Calculated properties

As1 In1 Te3 (R3m, no. 160)
functional: vdW-DF-cx
cell volume V (hexagonal axes, Z = 3): 429.3 Å³

MgZnO2 (Pmc21)
functional: rigid-ion Morse (force field)
unit cell volume: 94.79 Å³
number of formula units Z: 2
volume per atom: 11.85 Å³

Au1 O8 P2 Pa1 (C2/m, no. 12)
functional: r²SCAN
unit cell volume: 432.7 Å³
number of formula units Z: 2
volume per atom: 18.03 Å³

PdHfF6 (R-3)
functional: r2SCAN+rVV10
unit cell volume (hexagonal axes, 24 atoms): 338.9 Å³

alpha-TiPt
functional: PET-OMATPES (a learned potential that was trained on r2SCAN), at its own relaxed structure and not DFT's
cell volume: 61.76 Å³
number of atoms in the cell: 4

Cs2AuSbCl6 (I4/mmm)
functional: r²SCAN
conventional cell volume: 626.8 Å³
number of atoms in the cell: 20

In2 Pd5 (Ibam, no. 72)
functional: r²SCAN
unit cell volume: 469.0 Å³
number of atoms in the cell: 28

C3 Cr2 N1 Ti2 (R3̄m, no. 166)
functional: vdW-DF2
volume of the conventional unit cell (hexagonal axes, 24 atoms): 231.1 Å³

C1 Pt26 Rh6 (Pm3̄m, no. 221)
functional: r²SCAN
cell volume V (33 atoms): 489.4 Å³

Mg1 Se5 Si2 (C2/m, no. 12)
functional: r2SCAN+rVV10
volume of the conventional unit cell: 827.2 Å³
number of formula units Z: 4

InAl4N2As3 (I-4m2)
functional: DFT-LDA
volume of the conventional unit cell (Z = 2): 344.6 Å³
volume per atom: 17.23 Å³

HfCu4Au (F-43m)
functional: r²SCAN
conventional cell volume: 326.9 Å³
number of formula units Z: 4
volume per atom: 13.62 Å³

orthorhombic ZrMo₂O₈
functional: r²SCAN
unit cell volume (22 atoms): 398.9 Å³

Cu4 Sn1 Y1 (F4̄3m, no. 216)
functional: r²SCAN
unit cell volume (Z = 4): 375.8 Å³

As1 Be2 Li2 P1 (P6̄m2, no. 187)
functional: GGA-PBEsol
volume of the unit cell: 86.32 Å³
number of formula units Z: 1

Pt (Fm-3m)
functional: GFN1-xTB (tight binding)
cell volume (4 atoms): 69.14 Å³

LiMn2Ge (Fm-3m)
functional: r²SCAN
unit cell volume (Z = 4): 223.5 Å³
volume per atom: 13.97 Å³

Al2 Cu3 Mo3 (P4̄m2, no. 115)
functional: PET-OMat-S (machine-learned potential)
unit cell volume (Z = 1): 113.1 Å³

Be2 Fe1 H6 (Fm3̄m, no. 225)
functional: GGA-PBE
unit cell volume (Z = 4): 188.3 Å³

Cs1 Ir1 O8 P2 (R3̄, no. 148)
functional: r²SCAN
unit-cell volume (hexagonal axes): 555.5 Å³
number of formula units Z: 3
volume per atom: 15.43 Å³

F4 Nb1 (I4/mmm, no. 139)
functional: r2SCAN+rVV10
unit-cell volume: 129.0 Å³
number of atoms in the cell: 10
volume per atom: 12.90 Å³

Au1 Hf1 Nb2 (P4mm, no. 99)
functional: r²SCAN
conventional cell volume (4 atoms): 74.60 Å³

Co1 Rb2 S4 Ti1 (Fddd, no. 70)
functional: r2SCAN+rVV10
unit cell volume (64 atoms): 1745 Å³

As1 In2 P1 (Pmn2₁, no. 31)
functional: GFN1-xTB (tight binding)
unit cell volume: 218.0 Å³
number of formula units Z: 2

Mg1 Ni2 Sb1 (Fm3̄m, no. 225)
functional: GGA-PBEsol
unit cell volume (Z = 4): 226.7 Å³

Hf3 O8 Sr2 (C2/m, no. 12)
functional: HSE
volume of the unit cell (26 atoms): 394.9 Å³

Cs1 F6 Ir1 (R3̄, no. 148)
functional: r²SCAN
volume of the unit cell (hexagonal axes): 424.8 Å³
number of formula units Z: 3

Ga2 In3 P5 (I4̄m2, no. 119)
functional: r²SCAN
cell volume: 468.6 Å³
number of atoms in the cell: 20
volume per atom: 23.43 Å³

Se8 Si3 Sn1 (C2, no. 5)
functional: BEEF-vdW
unit cell volume: 703.0 Å³
number of formula units Z: 2

K2AgSb (Cmcm)
functional: GGA-PBEsol
unit cell volume: 530.8 Å³
number of atoms in the cell: 16

Ga5 La1 Ni2 (Immm, no. 71)
functional: r²SCAN
cell volume V (Z = 2): 268.9 Å³
volume per atom: 16.81 Å³

Nb7 O21 Sr6 (R3̄, no. 148)
functional: r²SCAN
unit-cell volume (hexagonal axes): 1360 Å³
number of atoms in the cell: 102